Formula  Symmetry  Theory  Valence band edge splitting ΔEv between spin channels [eV]  E_CBM(opposite spin) − E_CBM [eV]
C₁₄H₁₆CuN₆S₂  Cmc2₁, No. 36  r²SCAN+rVV10  0.07  1.84
Cs2AgF8  C2/m  r2SCAN  0.53  0.08
BaCr₂PaO₈  P-1, No. 2  r²SCAN+U  2.10  0.74
C₁₄H₁₁EuN₂O₁₁  P-1, No. 2  r²SCAN+rVV10  0.12  2.21
CrVSe4  P-6m2  r²SCAN+rVV10  0.20  0.00
LaCeS2F2  P4mm  r2SCAN  1.46  0.11